1. HfSn2S4Se2 (P-3m1): rVV10 cell volume V (9 atoms) 220.7 Å³
2. Ti₃VO₈ (#65): DFT-r2SCAN volume of the unit cell 245.8 Å³, number of atoms in the cell 24, volume per atom 10.24 Å³
3. C15 LuRh₂: vdW-DF-cx conventional cell volume (24 atoms) 402.0 Å³
4. Al₇C (#150): DFT-r2SCAN cell volume (72 atoms) 1055 Å³, volume per atom 14.65 Å³